Calculated properties

At the TM level, Bi1 O2 Y2 (I4/mmm, tetragonal) shows a density of states within about 0.4 eV of the Fermi level of 0.123 states/eV per atom. According to HSE06 hybrid DFT, Ge3 Nb4 Ti1 (I4/mcm, tetragonal) has a density of states within about 0.4 eV of the Fermi level of 0.482 states/eV per atom. According to TASK, Mn8 V1 W3 (P3m1, trigonal) (+1.2% biaxial strain in the (0001) plane) has a density of states within about 0.4 eV of the Fermi level of 1.251 states/eV per atom. At the HSE06 hybrid DFT level, the Ga$_\text{Au}$ defect in Al2 Au2 La1 Zn1 (C2/m, monoclinic) (1 in 8) shows a density of states within about 0.4 eV of the Fermi level of 0.339 states/eV per atom. At the r2SCAN meta-GGA level, a neutral Mn-on-Hf antisite (20-fold site) in Hf3Cr2Mn7 (C2/m) (36-atom cell) (remark: doubtful) shows a density of states within about 0.4 eV of the Fermi level of 0.767 states/eV per atom and a spin polarisation near the Fermi level of -21.61 %. According to DFT-LDA, Fe1 Ga2 S4 (P-3m1, trigonal) (spins alternating (10-10) planes) has a density of states within about 0.4 eV of the Fermi level of 0.553 states/eV per atom and a largest spin moment on one atom of 2.927 μB. According to r²SCAN-L, the Ga$_\text{Al}$ defect (next to 3 Al and 5 Au) in Al5 Au5 Sr2 (Pmmm, orthorhombic) (1 in 10) has a density of states within about 0.4 eV of the Fermi level of 0.372 states/eV per atom. According to HSE03, the Pt$_\text{Ag}^{0}$ defect (next to 8 Ag and 4 Pt) in Ag5 Pt7 (P2/m, monoclinic) (24-atom cell) has a density of states within about 0.4 eV of the Fermi level of 0.667 states/eV per atom.